Computed values

| Compound | Space group | Case | Theory | Remark | Result | measured |
|---|---|---|---|---|---|---|
| trigonal Ge3Te2Se | P3m1 | - | r2SCAN+rVV10 | without LO-TO splitting | highest zone-center phonon 192 cm⁻¹ | - |
| LuTeCl | Pmmn | - | r2SCAN+rVV10 shifted to the HSE06 gap | - | theoretical onset above band gap 1.10 eV; onset of direct absorption at 10 per μm 3.20 eV; direct absorption at 589 nm 0.00 per μm; efficiency of an ideal solar cell 0.5 μm thick by direct absorption 3.7 % | - |
| CaBi2SnO6 | R3 | - | r2SCAN | - | shear modulus 24.0 GPa; Young's modulus 65.3 GPa; Poisson ratio 0.36; density 7.53 g/cm³; hydrostatic bulk modulus 72.9 GPa; universal anisotropy index 4.5 | - |
| V4CdO10 | Amm2 | - | HSE06 | - | largest spin moment on one atom 0.776 μB | - |
| InGaZnO4 | P2/m | Si on Ga's site next to Sn on Ga's site, an ordered alloy | PBE0 | - | binding energy (positive if they attract) (Si_Ga(+1) + Sn_Ga(+1) → Si_Ga–Sn_Ga(+2)) -0.32 eV | - |
| ThAgAsO | P4/nmm | - | r2SCAN + spin-orbit coupling | - | valence spin splitting 0.00 meV; valence spin splitting coefficient α 0.00 eV Å; conduction spin splitting 0.00 meV; conduction spin splitting coefficient α 0.00 eV Å | - |
| rhombohedral Sr3Pd8In | R3m | - | r2SCAN | - | states at the Fermi level 0.38 per eV per atom | - |
| SnHg3Se4 | I-42m | +1% uniaxial strain along [100] | HSE06 | - | theoretical smallest direct gap 1.620 eV; energy relative to the unstrained cell 0.173 meV/atom; uniaxial stress, positive in tension 0.175 GPa | - |
| trigonal BiMnSbO6 | P-31c | at 600 K | r2SCAN+U | - | cubic forces at classical thermal displacements percent of harmonic 19; four phonon percent of heat carrying phonons scattering 14; tunnelling percent of conductivity 17 | - |
| Sc4PdPt2Ga | R-3m | - | r2SCAN | - | elastic constant C33 201.4 GPa; elastic constant C44 36.21 GPa; Poisson's ratio (Hill average) 0.347; longitudinal speed of sound in a polycrystal 4.614 km/s; transverse speed of sound in a polycrystal 2.232 km/s; elastic Debye temperature 285.0 K | - |
| monoclinic P2Te2O9 | Cc | N atom occupying an O lattice site (N_O), site 4a at 0.48 0.11 0.39 | r2SCAN with HSE06 band edges | - | emission width at 300 K (electron capture at charge 0) 0.75 eV | - |
| LaMg3Ag | Pnma | - | r2SCAN | - | formation energy -0.16 eV per atom | - |
| monoclinic (NH4)3Fe(PO3F)2F2 | P2_1/m | - | r2SCAN+U+rVV10 | - | mean Bader basin volume (N) 14.4 Å³; mean Bader basin volume (H) 2.5 Å³; mean Bader basin volume (Fe) 7.3 Å³; mean Bader basin volume (P) 2.9 Å³; mean Bader basin volume (O) 16.0 Å³; mean Bader basin volume (F) 15.1 Å³ | - |
| tetragonal SrMgGe | P4/nmm | - | r2SCAN | - | vibrational free energy (50 K) 28 meV/atom; vibrational free energy (100 K) 23 meV/atom; vibrational free energy (200 K) 2 meV/atom; vibrational free energy (298 K) -30 meV/atom; vibrational free energy (600 K) -171 meV/atom; vibrational free energy (1000 K) -419 meV/atom | - |
| triclinic CmPS3 | P-1 | - | r2SCAN+rVV10 | - | theoretical band gap 0.43 eV | - |
| Zr2HfN3 | Immm | - | LDA | - | theoretical band gap 0.00 eV | - |
| X2 phase yttrium orthosilicate | - | - | r2SCAN | - | energy above hull 0.0 meV/atom; cohesive energy 7.04 eV/atom; density 4.43 g/cm³ | density 4490 kg/m³ (I2/a setting) |
| monoclinic SrCaMgSi2O7 | P2_1 | - | r2SCAN | - | strongest Raman line 906 cm-1; strongest Raman line percent of area 30; strongest Raman line efficiency 24 ×10⁻⁹ per cm per sr; total Raman efficiency 80 ×10⁻⁹ per cm per sr; mean electronic permittivity 2.73 | - |
| trigonal NaMnCrF6 | P321 | - | r2SCAN+U | - | mean phonon frequency (Na) 199 cm-1; mean phonon frequency (Mn) 199 cm-1; mean phonon frequency (Cr) 340 cm-1; mean phonon frequency (F) 299 cm-1 | - |
| cubic AgCu3Ni4O12 | Im-3 | - | r2SCAN+U | - | states at the Fermi level per eV per atom of its element (Ag 4d) 1.88; states at the Fermi level per eV per atom of its element (Cu 3d) 0.12; states at the Fermi level per eV per atom of its element (Ni 3d) 0.28; states at the Fermi level per eV per atom of its element (O 2p) 0.76 | - |
| LuMoO4 | C2/c | (010) surface, ending in 2 O over Lu | r2SCAN+U | - | outer atoms move out from slab middle (O) 0.01 Å | - |
| cubic Sr2NbWO6 | Fm-3m | - | r2SCAN+U | - | quadrupole coupling size (Nb) 3.42 MHz; highest NQR line (Nb) 0.569 MHz; field gradient Vzz (W) -0.38 ×10²¹ V/m²; field gradient's asymmetry (W) 0.00; field gradient Vzz (O) 1.96 ×10²¹ V/m²; field gradient's asymmetry (O) 0.26 | - |
| LaAuGa2 | Cmcm | - | r2SCAN | - | interband ε2 (0.5 eV) 23; interband ε2 (0.75 eV) 26; interband ε2 (1 eV) 58; interband ε2 (1.25 eV) 39; interband ε2 (1.5 eV) 28; interband ε2 (2 eV) 28 | - |
| rhombohedral ScCoIr2Ga4 | R-3m | - | r2SCAN | - | field gradient Vzz (Sc) -0.43 ×10²¹ V/m²; field gradient's asymmetry (Sc) 0.36; quadrupole coupling size (Sc) 2.29 MHz; highest NQR line (Sc) 0.485 MHz; field gradient Vzz (Co) 0.65 ×10²¹ V/m²; field gradient's asymmetry (Co) 0.29 | - |